{"formula": "rutile MoO2", "xc": "PBE+D3(BJ)-ATM", "unit cell volume [Å³]": 68.79, "number of formula units Z": 2, "volume per atom [Å³]": 11.46}
{"formula": "InAlGa2P4", "sg": "Pmm2, #25", "xc": "GGA-PBEsol", "volume of the conventional unit cell [Å³]": 171.4, "number of formula units Z": 1}
{"formula": "Y3Cu6Ga5", "sg": "Immm", "xc": "r²SCAN", "unit-cell volume (28 atoms) [Å³]": 460.9, "volume per atom [Å³]": 16.46}
{"formula": "La3Sn2Ga", "sg": "P-3m1, #164", "xc": "HSE", "conventional cell volume [Å³]": 179.8, "number of formula units Z": 1, "volume per atom [Å³]": 29.96}